Simulation summary

crystal	symmetry	functional	remark	magnetic moment [μB/formula unit]
Au$_3$AlO$_4$	Cccm, no. 66	r2SCAN	-	0.00
rhombohedral BTO	-	r2SCAN+U	-	0.00
Hf2Os4SnSi	P4/mmm	r2SCAN	-	0.00
FeI$_3$O$_9$	P6$_3$, no. 173	r2SCAN	-	0.00
Sc$_{11}$In$_9$Ga$_4$	Cmmm, no. 65	r2SCAN	-	0.00
Cr$_4$B$_6$O$_{15}$	P1, no. 1	PBE+U	-	0.00
NaBa$_2$O	Cmme, no. 67	r2SCAN	-	0.00
TlPbZrNbO$_6$	R3m, no. 160	r2SCAN	-	0.00
CrNiP	Pnma, no. 62	r2SCAN	-	3.01
WCrSi$_2$C$_4$	P3m1, no. 156	PBEsol+SOC	another spin order may be lower	1.70
Li$_5$RhO$_4$	C2/m, no. 12	HSE12s	other calculations of this phase find no net moment	2.0
SrZr$_3$C$_2$N$_2$	R-3m, no. 166	r2SCAN	-	0.00